Computed values

compound  symmetry  system  functional  result
Nb4MnC4  I4/m  double counting: fixed, bands: pbesol, kelvin: 600  PBEsol+DMFT at 600 K with a fixed double counting  share of the density of states projected onto magnetic ions at the poorer gap edge in dynamical mean-field theory (0 if there is no gap or a wide band sets it) 0.00 %
hexagonal Ga4Cu6Ca  No. 187  -  DFT (r2SCAN)  L* value 86; a* (CIELAB colour) -1; b* 11; chroma C* 11